Calculated properties

Calculations on a neutral Pd monovacancy in Pd4Si in Cmmm, No. 65 (Pd-rich chemical potentials, position 4i, (x, y, z) = (0, 0.36, 0)) with r2SCAN yield an energy of formation with atoms fixed at their unrelaxed positions of 1.58 eV and a ΔM_net of 0.0 μB.
Calculations on Ti2InAl in P4/mmm (-1.6% biaxial strain in the (100) plane) with LDA yield an electronic density of states near the Fermi level (within about 0.2 eV) of 0.820 states/eV per atom, an average band velocity magnitude at EF of 3.076 10⁵ m/s, a strain-induced change in total energy of 6.247 meV/atom and a mean biaxial stress (tension positive) of -3.733 GPa.
Calculations on SiGe in P21, No. 4 with AM05 (remark: doubtful: it includes the strain energy of another functional's geometry) yield an enthalpy of mixing ΔH_mix with respect to pure P43212 germanium and P43212 silicon of 31.91 meV/atom.
Calculations on SrGa2Te4 in Cccm, No. 66 with r2SCAN+SOC (remark: The undoped crystal's own electrons and holes change the coefficient by 10 μV/K or more up to 10¹⁸ per cm³ at 600 K and up to 10¹⁹ at 900 K, and the second set's often at heavier doping and lower temperature too. Those values, of which some even have their sign reversed, hang on the gap, and on giving electrons and holes the same relaxation time. r2SCAN usually makes a gap too narrow. HSE06 gives these bands a gap of 0.85 eV) yield an intrinsic thermopower at 300 K of -349 μV/K, an intrinsic thermopower at 600 K of -230 μV/K and an intrinsic thermopower at 900 K of -172 μV/K.
Calculations on Li2Sr2Ge3 in Cmcm with r2SCAN yield a D(EF) of 0.39 per eV per atom.
With r2SCAN+rVV10, we obtain for Sr2GeTe2S2 in P21/m, No. 11 a bulk modulus B0 of 36 GPa.
With r2SCAN, we obtain for TiW2 in Fmmm, No. 69 an abs. cross section per particle volume (small sphere in water, 400–700 nm) of 12 μm²/μm³ and an abs. cross section per particle volume (small sphere in water, 700–1350 nm) of 5.0 μm²/μm³.
With r2SCAN+rVV10, we obtain for YBiS3 in P21/m, No. 11 an average self-force constant of Y of 128 N/m, an average self-force constant of Bi of 123 N/m and an average self-force constant of S of 96 N/m.
Calculations on a (015) slab of Ta2MnB4 in Immm, No. 71 with r2SCAN yield an electron work function of 4.87 eV.
Calculations on Hf2SbSe6 in C2/m, No. 12 with r2SCAN+rVV10 yield a Sb quadrupolar coupling constant CQ (absolute value) of 72.8 MHz and a position of the highest-frequency peak in the antimony NQR spectrum of 21.8 MHz.
With r2SCAN+U+rVV10, we obtain for KPbMnBr5 in C2/c, No. 15 an average electron effective mass of 2.80 mₑ.
Calculations on BaGaBO4 in Pnma, No. 62 (cell parameters taken from PbGaBO4) with r2SCAN yield an average electron effective mass of 0.57 mₑ.
With HSE06, on the structure from r2SCAN, we obtain for M-type GdTaO4 in C2/c a high-frequency relative permittivity of 4.15.
Calculations on ZrSiAs2 in Pm with r2SCAN yield an E_form of -0.71 eV/atom.
Calculations on melt-quenched amorphous 41.2In2O3-26.9Ga2O3-20.2MgO-11.8ZnO (mol%) with r2SCAN+rVV10 (remark: a learned potential made the glass) yield an average Ga Born effective charge Z* of 2.90 e, an average In Born effective charge Z* of 3.22 e, an average Mg Born effective charge Z* of 2.08 e, an average O Born effective charge Z* of -2.07 e and an average Zn Born effective charge Z* of 2.16 e.
Calculations on Ni3Al2Te2 in R-3m, No. 166 with PBEsol yield a magnetization M of 0.00 μB per atom.
With r2SCAN, we obtain for Pt3Ni7 in Amm2, No. 38 an electronic density of states near the Fermi level (within about 0.2 eV) of 1.160 states/eV per atom, a spin polarization P close to the Fermi level of -78.14 % and a maximum site-projected spin moment of 0.871 μB.
Calculations on the (111) surface of Ca2BiMnO6 in P-1 with r2SCAN yield a surface ionisation energy of 5.30 eV.
Calculations on a Fd-3m YPt2(110)/I4/mmm Rb2CaH4(001) Schottky contact with r2SCAN+rVV10 with HSE06 band edges (remark: this method failed a lab check: a barrier's change between two metals on one substrate) yield an electron Schottky barrier of 0.97 eV and a hole Schottky barrier of 3.45 eV.
Experiment gives RuO2 (P42/mnm) a formation enthalpy of -72 kcal/mol, or -1.04 eV/atom (298 K). With PBEsol, we obtain for rutile-type RuO2 an E_form of -1.11 eV/atom.
Calculations on Pm-3m CsCl(110) on I-42d CuInSe2(110) with r2SCAN+rVV10 with HSE06 band edges yield a valence band offset of the film with respect to the substrate of -3.30 eV and a conduction band offset of the film with respect to the substrate of 2.55 eV.
With r2SCAN+U, we obtain for Zn2Mn(PO4)2 in P-1 an n-type DOS effective mass of 0.29 mₑ, a Nc at 300 K of 4e+18 cm^-3, a separation between the lowest conduction band and the next one of the same spin of 1.33 eV, an energy separation to the opposite-spin conduction band minimum of 0.06 eV, a valence-band hole effective mass of 6.3 mₑ and a hole density-of-states effective mass of 5.7 mₑ.
With r2SCAN+rVV10, we obtain for R-3m CdCl2(0001) on an Amm2 BaTiO3(100) substrate an ideal work of separation (W_sep) of 0.282 J/m2, a shortest interfacial contact distance of 3.03 Å and an interfacial dipole of -0.366 eV.
Calculations on TiPtZn2 in P21/m, No. 11 with r2SCAN yield a DOS at EF with SOC of 0.39 per eV per atom and a binding energy per atom relative to free atoms (SOC included) of 3.77 eV/atom.
Calculations on SrCd5Se6 in C2/m, No. 12 with PET-OMat-S+D3(BJ) (machine-learned potential) yield an E_form of -0.75 eV/atom.
Calculations on a Zr substitutional on In in InF3 in R-3c, No. 167 (at the defect's most favorable μ limit) with r2SCAN with HSE06 band edges (remark: further charges may be stable) yield an E_form at the VBM (q = +1) of -5.38 eV.
Calculations on Ge3As2Sb in C2/m, No. 12 ((001)-plane biaxial strain: +3%) with r2SCAN+D3(BJ) yield a strain-induced change in total energy of 12.06 meV/atom and a mean biaxial stress (tension positive) of 2.522 GPa.
Calculations on a (001) slab of Si2Se in Imma, No. 74 with r2SCAN yield a surface formation energy of 0.02 J/m2.
With r2SCAN+SOC, we obtain for FeInF6 in P-31c, No. 163 a MAE density of -0.15 MJ/m³ and a magnetic anisotropy energy (MAE) of -0.10 meV per magnetic atom.
Calculations on GaGeO3 in P-31m, No. 162 with HSE06 yield a theoretical bandgap energy of 3.91 eV.
Calculations on In2Sn in C2/m, No. 12 with r2SCAN yield a PDOS(EF) of indium 5s orbitals per eV per atom of In of 0.10, a PDOS(EF) of indium 5p orbitals per eV per atom of In of 0.32, a PDOS(EF) of tin 5s orbitals per eV per atom of Sn of 0.063 and a PDOS(EF) of tin 5p orbitals per eV per atom of Sn of 0.38.
Calculations on YMnGaO5 in Pbam, No. 55 with r2SCAN+U yield an average electron effective mass of 0.74 mₑ.